Simulation summary

We ran DFT-r2SCAN on Sc3NiPt2In3 (No. 189) and found that its elastic constant C11 is 188 GPa, its elastic constant C12 is 93.4 GPa, its elastic constant C13 is 97.6 GPa, its elastic constant C33 is 127 GPa and its elastic constant C44 is 60.6 GPa.
Experiment gives SnO2 (P42/mnm) a surface ionisation energy of 8.6 eV. We ran DFT-r2SCAN on a (111)-oriented surface of pyrite-type stannic oxide and found that its valence band maximum below the vacuum level is 8.02 eV.
When Yb3AuO6 (No. 2) is calculated with DFT-r2SCAN, the average Bader charge of Yb is 2.15 e, the average Bader charge of Au is 1.13 e and the average Bader charge of O is -1.27 e.
When V2MoAl (No. 131) is calculated with DFT-r2SCAN, the density of states N(E) averaged over approximately EF ± 0.2 eV is 1.378 states/eV per atom.
When Ti2AuAl3 (No. 194) is calculated with DFT-r2SCAN, the magnitude of the Al quadrupole coupling constant is 1.35 MHz and the max. NQR freq. (Al) is 0.405 MHz.
When YRhGe3 (No. 31) is calculated with DFT-r2SCAN, the DOS at EF is 0.25 per eV per atom.
We ran DFT-r2SCAN on Sr3Fe2PdO9 (No. 164) and found that its average iron spin moment with its induced spin polarisation included is 4.03 μ_B.
We ran DFT-HSE06 on TaGe2 (P6222) and found that its formation energy per atom is -0.28 eV per atom.